Task: estimate the DFT-r2SCAN result for Ag2 Au4 Sr1 [I4/mmm].
Answer: magnetic moment 0.00 μB/formula unit

Q: What does DFT-PBEsol give for C15 TmAl2 (remark: other calculations of this phase find no net moment)?
A: The magnetic moment is 1.28 μB/formula unit.